First-principles data

B3PW91 predicts that ScInGa2N4 (C2/m) has a calculated E$_{gap}$ of 3.0 eV.

DFT (r2SCAN) predicts that Y$_{2}$HfRh$_{2}$ (P4/mbm) has a calculated E$_{gap}$ of 0.0 eV.

HISS gives the (10-10) surface of La6ZnBi2 (P-62m) (22.4 Å film) a calculated E$_{gap}$ of 0.0 eV.

hybrid DFT (HSE06) gives Na$_{2}$BeTe$_{2}$ (Ibam) a calculated E$_{gap}$ of 3.0 eV.

hybrid DFT (HSE06) gives CeTbEr$_{2}$N$_{4}$ (P2/m) (remark: 4f levels left out) a calculated E$_{gap}$ of 0.0 eV.

M06 gives Sc$_{2}$S$_{2}$Se (Immm) a calculated E$_{gap}$ of 2.9 eV.

hybrid DFT (HSE06) gives SrMn$_{2}$CrF$_{8}$ (Cmmm) a calculated E$_{gap}$ of 3.2 eV.

rev-vdW-DF2 predicts that Hf$_{3}$SSe$_{3}$Te$_{2}$ (Cm) (under biaxial strain of -0.8% in the (100) plane) has a calculated E$_{gap}$ of 0.0 eV.

r2SCAN+D3(BJ) gives YScInGa (F-43m) a calculated E$_{gap}$ of 0.0 eV.

GW (G0W0 from r2SCAN) gives ZnInPSe (R3m) (start: r²SCAN) a calculated E$_{gap}$ of 1.9 eV.

hybrid DFT (HSE06) predicts that AgAuGa2Se4 (Aem2) has a calculated E$_{gap}$ of 0.0 eV.

GW (G0W0 from r2SCAN) gives KSrNb2O6F (Immm) a calculated E$_{gap}$ of 3.9 eV.

hybrid DFT (HSE06) gives K$_{2}$CuBr$_{2}$Cl$_{2}$ (Cmmm) a calculated E$_{gap}$ of 2.4 eV.

DFT (LDA) gives TiMoCu (P4/nmm) a calculated E$_{gap}$ of 0.0 eV.

DFT (LDA) predicts that BaMgZn (P4/nmm) (lattice fixed to that of BaMgAu) has a calculated E$_{gap}$ of 0.0 eV.

hybrid DFT (HSE06) predicts that CuMg$_{3}$Cl$_{8}$ (C2/m) has a calculated E$_{gap}$ of 2.8 eV.

DFT-PBEsol gives TaNiAs (P-62m) a calculated E$_{gap}$ of 0.0 eV.

DFT-PBEsol predicts that In$_{4}$AlPAs$_{4}$ (R3m) (-3% strain along the [11-20] axis, no transverse cell relaxation) (remark: doubtful: the gap is so narrow that the bands may be crossed or inverted) has a calculated E$_{gap}$ of 0.1 eV.

hybrid DFT (HSE06) predicts that La$_{3}$PO$_{3}$ (C2/m) has a calculated E$_{gap}$ of 1.9 eV.

HSE12 gives VCu (Pm-3m) (lattice fixed to that of VRu) a calculated E$_{gap}$ of 0.0 eV.

hybrid DFT (HSE06) predicts that CsCrN$_{2}$ (Fd-3m) has a calculated E$_{gap}$ of 0.0 eV.

hybrid DFT (HSE06) predicts that Cm$_{2}$O$_{2}$(SO$_{4}$) (C2/c) has a calculated E$_{gap}$ of 5.9 eV.

hybrid DFT (HSE06) gives Ag2As2O7 (C2/m) a calculated E$_{gap}$ of 2.0 eV.

HSE03 predicts that MgCdPd$_{4}$Ga$_{2}$ (P4/mmm) has a calculated E$_{gap}$ of 0.0 eV.